We ran r2SCAN with HSE06 band edges on a C_O center in β-Ga2O3 (site 4i at 0.5 0 0.76) (remark: further charges may be stable) and found that its zero-phonon transition energy for electron capture by the q = +1 defect is 2.24 eV, its Franck–Condon shift for electron capture at charge +1 is 1.38 eV, its mean phonon energy E_ph for capture of an electron by the +1 charge state is 77 meV, its Huang–Rhys factor S (lower bound, electron capture, q = +1) is 17.8, its classical electron capture barrier for charge state +1 is 0.13 eV and its PL band maximum ħω_max for radiative capture of a CBM electron in charge state +1 is 0.86 eV.
We ran r2SCAN+rVV10 on ZrS2IBr (space group P-1) and found that its in-plane electron effective mass is 4.0 mₑ, its electron density-of-states effective mass is 5.2 mₑ, its conduction band effective density of states N_c at 300 K is 2.9e+20 cm^-3, its CB1–CB2 separation is 0.92 eV, its effective mass of holes is 2.2 mₑ and its hole mass m_h along the layers is 2.8 mₑ.
When K4YU3S8 (space group R-3m) is calculated with r2SCAN+rVV10, the formation energy is -1.88 eV/atom.
When the Rh(111)/SrO-terminated SrTiO3(001) interface is calculated with r2SCAN+rVV10 with HSE06 band edges, the electron injection barrier is 1.38 eV.
We ran r²SCAN on In2Ag2Mg2La (space group R-3m) and found that its volume is 23.5 Å³ per atom.
We ran r2SCAN, for the best-conducting or the mean polarisation on LiIr2Al4 (space group R-3m) (remark: above a zero of ε1 at 4.72 eV that is too damped to count) and found that its ħω_p of the lowest plasmon (most conductive polarisation or polarisation average) is 20.00 eV.
When a crystalline Al gate on amorphous HfSiO4, with 4.5 interfacial O atoms per nm² is calculated with r²SCAN (remark: a learned potential made the glass), the Φ_m,vac (separated metal slab) is 4.155 eV and the unrelaxed work of adhesion is 1.951 J m-2.
We ran GGA-PBEsol on Zr20Y17N40 (space group R3m) and found that its bulk modulus is 195 GPa.
When GaIn4RhSc (space group P4/mmm) is calculated with r²SCAN, the scandium 3d density of states at the Fermi energy per eV per scandium atom is 0.61, the rhodium 4d density of states at the Fermi energy per eV per rhodium atom is 0.35, the indium 5s density of states at the Fermi energy per eV per indium atom is 0.053, the indium 5p density of states at the Fermi energy per eV per indium atom is 0.20, the gallium 4s density of states at the Fermi energy per eV per gallium atom is 0.045 and the gallium 4p density of states at the Fermi energy per eV per gallium atom is 0.21.
We ran r²SCAN on NbYO4 (space group P2/c) and found that its average electron effective mass is 2.40 mₑ.
We ran r²SCAN on GeSeO (space group P31) and found that its lattice parameter along the a axis is 5.838 Å, its cell parameter along the c axis is 6.432 Å, its density is 4.398 g/cm³ and its mean nearest-neighbor separation is 1.963 Å.
When Zn3Cu4Sc2 (space group C2/m) is calculated with r²SCAN, the formation energy is -0.24 eV/atom.